Simulation summary

[r²SCAN] NiPt3Ag2 (P-3m1, trigonal): total magnetic moment = 1.53 μB per formula unit
[r2SCAN+U] Cr12O17S (C2, monoclinic): total magnetic moment = 0.00 μB per formula unit
[DFT-LDA] MnFe2Si (Fm-3m) (remark: other calculations of this phase find no net moment): magnetic moment per formula unit = 3.01 μB
[r2SCAN+U+rVV10] FrVI3 (P63/mmc, hexagonal): magnetic moment = 0.00 μB per formula unit
[GGA-PBEsol] EuCoZn3 (Pm-3m, cubic) (remark: another spin order may be lower): net magnetic moment = 6.89 μB per formula unit
[r²SCAN] Pt3Cd2Ge (R-3m, rhombohedral): magnetic moment = 0.00 μB/formula unit
[r²SCAN] Hf2Mn2Fe2Si5 (Ibam, orthorhombic): total magnetic moment per formula unit = 0.00 μB
[r2SCAN+U] CdMnV2O6 (C2/m, monoclinic): total magnetic moment = 7.0 μB per formula unit
[GGA-PBE] RbVBr3 (P63/mmc): total spin moment per formula unit = 0.00 μB
[r²SCAN] HfGe (Cmcm): total magnetic moment = 0.00 μB/formula unit
[r2SCAN+rVV10] Sr2As (I4/mmm): net moment = 0.00 μB/formula unit
[r²SCAN] Y2ZrO5 (C2/c, monoclinic): total magnetic moment = 0.00 μB per formula unit
[r²SCAN] Ti2VGa (P4/mmm, tetragonal): magnetic moment = 1.7 μB/formula unit
[r2SCAN+rVV10] Na5TeCl3 (Cm, monoclinic): total magnetic moment = 0.00 μB per formula unit
[r2SCAN+rVV10] Ag2GaBSe4 (P1, triclinic): magnetic moment = 0.00 μB/formula unit
[r²SCAN] Cs2PbHf2O6 (I4/mmm, tetragonal): total magnetic moment per formula unit = 0.00 μB
[AM05] red bronze KMo3O9 (C2/m, monoclinic): magnetic moment per formula unit = 0.00 μB
[r²SCAN] CaIn2N2 (R-3m, rhombohedral): total magnetic moment per formula unit = 0.00 μB
[r²SCAN] Nb3Al2 (P4/mbm, tetragonal): magnetic moment = 0.00 μB per formula unit
[r²SCAN] Zr5Ga3 (P63/mcm, hexagonal): magnetic moment per formula unit = 1.2 μB
[r²SCAN] Sr24B7N23 (P4mm, tetragonal): magnetic moment = 0.00 μB per formula unit
[r²SCAN] Ce2FeO5 (Pnma, orthorhombic): magnetic moment per formula unit = 0.00 μB
[r2SCAN+rVV10] SrCa2PbTe4 (P4/mmm): magnetic moment per formula unit = 0.00 μB
[r²SCAN] BaEr2CuO5 (Pnma, orthorhombic) (remark: in its own antiferromagnetic order; 4f moments left out): total magnetic moment per formula unit = 0.00 μB
[r2SCAN+U] NaLaFeNbO6 (P21, monoclinic): total magnetic moment per formula unit = 0.00 μB
[r2SCAN+rVV10] Ge4SeS3 (P-1, triclinic): total magnetic moment per formula unit = 0.00 μB
[r2SCAN+U] Cs2NiO3 (P-1, triclinic): total spin moment per formula unit = 0.00 μB
[r2SCAN+rVV10] Nb3Rh2Hg2 (I4/mmm, tetragonal): M_tot = 0.00 μB per formula unit
[r²SCAN] Sr2Mg2CuP3 (P63/mmc, hexagonal): magnetic moment = 0.00 μB/formula unit
[HSE] InGaCrAlO6 (R3, rhombohedral) (remark: another spin order may be lower): magnetic moment per formula unit = 3.0 μB
[r²SCAN] Ag8In3 (C2/m, monoclinic): magnetic moment = 0.00 μB/formula unit
[r2SCAN+U] pyrochlore Lu2Ti2O7: total spin moment = 0.00 μB/formula unit